| Compound | Space group | Case | Theory | Remark | Result |
|---|---|---|---|---|---|
| LuCuIn | P31m | Sc_Lu defect, 1 in 9 | PBEsol | - | density of states within about 0.4 eV of the Fermi level 0.412 states/eV per atom |
| Nb6CuAsP | P-6 | - | PBEsol | - | density of states within about 0.4 eV of the Fermi level 0.777 states/eV per atom; highest zone-centre vibration of the computed cell 380.1 cm⁻¹ |
| LaGaAl | P6₃/mmc | - | HSEsol | - | density of states within about 0.4 eV of the Fermi level 0.459 states/eV per atom |
| Ca₃Mg₂Al | P4/mmm | - | r2SCAN | - | density of states within about 0.4 eV of the Fermi level 0.647 states/eV per atom |
| theta-Al₂Cu | - | Mn_Cu defect, 6.25% Mn | v2-sregTM | - | density of states within about 0.4 eV of the Fermi level 0.379 states/eV per atom; spin polarisation near the Fermi level -1.66 %; net spin moment of the cell 2.716 μB; largest spin moment on one atom 2.367 μB |
| Sc3UCo6Ge2 | P3m1 | Si substituting for Ge (site 1 of 2), 16.7% Si | HSE06 | - | density of states within about 0.4 eV of the Fermi level 0.514 states/eV per atom |
| Ba₃CaSn₂O₉ | P3̄m1 | - | MS2 | - | density of states within about 0.4 eV of the Fermi level 0.797 states/eV per atom |
| TiNb5 | P-6m2 | - | PBEsol | - | density of states within about 0.4 eV of the Fermi level 1.146 states/eV per atom; highest zone-centre vibration of the computed cell 267.5 cm⁻¹ |
| Y₆CSb₂S₃ | C2/m | - | r2SCAN | - | density of states within about 0.4 eV of the Fermi level 0.292 states/eV per atom |
| Sr₂Cu₄AsSb₃ | P4̄m2 | neutral V_Sr defect, 30-atom cell | HSE06 | - | density of states within about 0.4 eV of the Fermi level 0.291 states/eV per atom |
| LaAu₂Zn₂ | Fmmm | - | r2SCAN+D3(BJ)-ATM | - | density of states within about 0.4 eV of the Fermi level 0.536 states/eV per atom |
| HfZrTi2Nb4Ge4 | Amm2 | +2% uniaxial strain along [100] | vdW-DF2 | - | density of states within about 0.4 eV of the Fermi level 0.597 states/eV per atom |
| NpNi₂Sn₂ | I4/mmm | - | r2SCAN | - | density of states within about 0.4 eV of the Fermi level 0.861 states/eV per atom; largest spin moment on one atom 4.003 μB |
| Zr₄ZnGaC₂ | P6̄m2 | - | r2SCAN+D3(BJ)-ATM | - | density of states within about 0.4 eV of the Fermi level 0.524 states/eV per atom |
| Pd₃S | Cmcm | Sb_Pd defect (10-fold site), 2.08% Sb | HISS | doubtful: the average over energy may be far from the value at the Fermi level itself, and can even change the other way | density of states within about 0.4 eV of the Fermi level 0.278 states/eV per atom |
| Ni3InN | Pm-3m | - | optB88-vdW | - | density of states within about 0.4 eV of the Fermi level 0.454 states/eV per atom |